Calculations on MgHgTe₂ [Cm, #8] with DFT (LDA) yield a conventional cell volume of 517.5 Å³ and a number of formula units Z of 4.
With DFT-r2SCAN, we obtain for Au₂SnSTe₂ [P3m1, #156] a conventional cell volume of 143.1 Å³ and a number of atoms in the cell of 6.
Calculations on ordered Ga₀.₅Al₀.₅P [R3m, #160] with GFN1-xTB (tight binding) yield a conventional cell volume (hexagonal axes) of 262.9 Å³ and a number of atoms in the cell of 12.
With SevenNet-0 (machine-learned potential), we obtain for Pb₃Cd₃STe₅ [Pmmm, #47] a conventional cell volume of 369.4 Å³ and a number of atoms in the cell of 12.
Calculations on NaCl-type thallous iodide with MACE-MPA-0 (machine-learned potential) yield a conventional cell volume (8 atoms) of 364.2 Å³.
Calculations on post-perovskite calcium titanium oxide with DFT-r2SCAN yield a conventional cell volume (Z = 4) of 219.2 Å³.
Calculations on titania [I4/mmm, #139] with MACE-MPA-0 (machine-learned potential) yield a conventional cell volume (24 atoms) of 294.7 Å³ and a volume per atom of 12.28 Å³.
Calculations on W₂Mo₃ [C2/m, #12] with DFT-PBE yield a conventional cell volume of 159.1 Å³, a number of formula units Z of 2 and a volume per atom of 15.91 Å³.
With r2SCAN+rVV10, we obtain for Ba₂(OH)₄·3H₂O [Pm, #6] a conventional cell volume of 184.9 Å³ and a number of atoms in the cell of 19.
With rev-vdW-DF2, we obtain for elemental iron [Fm3̄m, #225] (remark: doubtful) a conventional cell volume (4 atoms) of 40.42 Å³ and a volume per atom of 10.10 Å³.
Calculations on SrZnIn2Sn [I4mm] with DFT-r2SCAN yield a conventional cell volume of 266.0 Å³ and a number of formula units Z of 2.
Calculations on Fe₃Ni [R3̄m, #166] with DFT-r2SCAN yield a conventional cell volume (hexagonal axes, 12 atoms) of 138.2 Å³.
Calculations on HfZrTaNbSn₂ [C2, #5] with optPBE-vdW yield a conventional cell volume of 256.3 Å³ and a number of formula units Z of 2.
Calculations on Pd₂ZnAl [Fm3̄m, #225] with DFT-r2SCAN yield a conventional cell volume (Z = 4) of 224.6 Å³.
Calculations on Hf₇CrZn₄N₄ [Cm, #8] with DFT-PBEsol yield a conventional cell volume of 468.7 Å³ and a number of formula units Z of 2.
With DFT-r2SCAN, we obtain for MgZrZn₄ [F4̄3m, #216] a conventional cell volume (Z = 4) of 390.5 Å³ and a volume per atom of 16.27 Å³.